DFT results

- WMoS4 (space group P-6m2): r2SCAN+rVV10 volume per atom 18.1 A^3/atom
- Rb2CdFCl3 (space group Immm, orthorhombic): HSE06 volume per atom 28.2 A^3/atom
- Y2ZnIn2 (space group Amm2, orthorhombic): r2SCAN volume per atom 24.1 A^3/atom
- Ta4W2Mo3 (space group P-3m1, trigonal): MS0 volume per atom 16.3 A^3/atom